Computed values

Mg$_{3}$Y$_{2}$Si$_{3}$N$_{8}$ (space group Pm), neutral Y$_\text{i}$ defect, cell size N$_{atoms}$ = 32 by r²SCAN => largest host-atom relaxation distance 1.713 Å
Sr$_{2}$PdGa$_{3}$ (space group P-6m2), neutral Pd$_\text{i}$ defect, cell size N$_{atoms}$ = 24 by r²SCAN => largest host-atom relaxation distance 0.606 Å
B$_{6}$N$_{3}$P$_{2}$As (space group P3m1), neutral V$_\text{N}$ defect (site 3 of 3), cell size N$_{atoms}$ = 48 by r²SCAN (remark: doubtful: the cell, or its vacuum, may be too small for this result) => largest host-atom relaxation distance 0.651 Å
HfTi$_{2}$AlN (space group Cmcm), neutral B$_\text{i}$ defect, cell size N$_{atoms}$ = 30 by r²SCAN => largest host-atom relaxation distance 0.129 Å
LaPdGeP (space group P4/nmm), neutral V$_\text{P}$ defect, cell size N$_{atoms}$ = 32 by r²SCAN => largest host-atom relaxation distance 0.326 Å
La4Sn3 (space group I-43d), neutral C interstitial, 28-atom cell by r²SCAN => largest host-atom relaxation distance 0.360 Å